DFT-r2SCAN gives Sc4SiSb (space group C2/c) an average Bader charge of Sc of 1.10 e, an average Bader charge of Si of -2.21 e and an average Bader charge of Sb of -2.18 e.